r2SCAN+rVV10 predicts that Mg2P2Se6 [#12] has a shear modulus G of 17.3 GPa, a Young modulus of 42.9 GPa, a negative ratio of transverse to axial strain of 0.24, a crystal density of 4.03 g cm⁻³, a bulk modulus of 23.2 GPa and a universal anisotropy factor A_U of 4.1.